When ordered K₀.₅Na₀.₅I (space group P4/mmm) is calculated with PET-OMAD-S (machine-learned potential), the unit-cell volume (4 atoms) is 153.5 Å³.

We ran r2SCAN+U on Li₂MnSnO₄ (space group P4₁22) and found that its volume of the unit cell (Z = 4) is 332.8 Å³ and its volume per atom is 10.40 Å³.

We ran r2SCAN on antiferrodistortive strontium titanate and found that its unit cell volume (Z = 4) is 238.4 Å³.

We ran r2SCAN+rVV10 on zirconium monobromide (ZrBr) (space group R3̄m) and found that its cell volume (hexagonal axes, 12 atoms) is 301.1 Å³.

We ran r2SCAN on Zr₂IrCo₃ (space group R3̄m) and found that its volume of the conventional unit cell (hexagonal axes, 18 atoms) is 256.3 Å³ and its volume per atom is 14.24 Å³.

When CaF2-type nickel disilicide is calculated with PBE, the conventional cell volume is 161.4 Å³, the number of formula units Z is 4 and the volume per atom is 13.45 Å³.

When V2Mo (space group I4/mmm) is calculated with PBEsol, the conventional cell volume (6 atoms) is 81.84 Å³.

We ran r2SCAN on Li4UPu3Se8 (space group R-3m) and found that its unit-cell volume (hexagonal axes) is 1174 Å³, its number of atoms in the cell is 48 and its volume per atom is 24.46 Å³.

We ran PBE on NbW₂ (space group Fmmm) and found that its volume of the conventional unit cell (12 atoms) is 200.0 Å³.

When ZrV₂Te₆ (space group C2/m) is calculated with r2SCAN+D3(BJ), the unit cell volume (Z = 2) is 491.6 Å³.

We ran HSE06 on MgHg3SeTe3 (space group P3m1) and found that its unit-cell volume is 267.7 Å³ and its number of formula units Z is 1.

When NaTi₂Ge₂NOF₁₈ (space group P1̄) is calculated with r2SCAN, the cell volume V (50 atoms) is 694.0 Å³ and the volume per atom is 13.88 Å³.

When TaRuBe₄ (space group F4̄3m) is calculated with r2SCAN, the volume of the unit cell is 246.0 Å³, the number of formula units Z is 4 and the volume per atom is 10.25 Å³.

When HfTi₂Se₆ (space group C2/m) is calculated with r2SCAN+rVV10, the unit cell volume is 417.6 Å³ and the number of atoms in the cell is 18.

We ran PET-OMat-S (machine-learned potential) on B32 LiCd and found that its cell volume (Z = 8) is 307.5 Å³.

When cubic Pb₂MgTeO₆ is calculated with r2SCAN, the cell volume V is 509.2 Å³, the number of formula units Z is 4 and the volume per atom is 12.73 Å³.

When LaPtAl (space group P63/mmc) is calculated with r2SCAN, the conventional cell volume is 140.1 Å³ and the number of atoms in the cell is 6.

We ran r2SCAN on Al₆N₅P (space group P3m1) and found that its cell volume V (Z = 1) is 140.8 Å³.

We ran r2SCAN on rock-salt lutetium bismuthide and found that its unit cell volume (Z = 4) is 238.8 Å³ and its volume per atom is 29.85 Å³.

We ran PET-OMat-S (machine-learned potential) on Tl3PS3 (space group R3m) and found that its cell volume V (hexagonal axes) is 590.7 Å³ and its number of atoms in the cell is 21.

When C₇H₇NO₃S (space group P1̄) is calculated with rVV10, the volume of the conventional unit cell (Z = 2) is 372.3 Å³.

When CePaMoO₆ (space group P3̄1c) is calculated with r2SCAN+U, the unit cell volume is 259.9 Å³ and the number of atoms in the cell is 18.

When Hf₂CuBi₃ (space group P4̄m2) is calculated with r2SCAN, the cell volume (6 atoms) is 141.2 Å³ and the volume per atom is 23.53 Å³.

When cubic Laves phase GdRh₂ is calculated with vdW-DF3-opt2, the conventional cell volume (Z = 8) is 423.6 Å³.

We ran r2SCAN on La₄CoAu₂ (space group C2/m) and found that its volume of the conventional unit cell is 404.3 Å³ and its number of formula units Z is 2.

When SrCu₂ (space group I4₁/amd) is calculated with r2SCAN, the conventional cell volume (12 atoms) is 263.3 Å³.

We ran r2SCAN on nickel selenide (NiSe) (space group P6₃/m) and found that its volume of the conventional unit cell (12 atoms) is 254.1 Å³.

We ran PBEsol on TaNb₅N₃ (space group Cm) and found that its cell volume V is 237.2 Å³ and its number of atoms in the cell is 18.

When BaScAuS₃ (space group Cmcm) is calculated with PBEsol, the cell volume is 522.9 Å³ and the number of atoms in the cell is 24.

We ran PBE on BeCl2 (space group P3121) and found that its cell volume is 196.9 Å³ and its number of atoms in the cell is 9.

When Mg₂Sn₂PAs₃ (space group Pm) is calculated with PBEsol, the volume of the unit cell is 429.8 Å³ and the number of formula units Z is 2.

When AgCuAu₂Sn₂ (space group Immm) is calculated with AM05, the cell volume (Z = 2) is 227.1 Å³.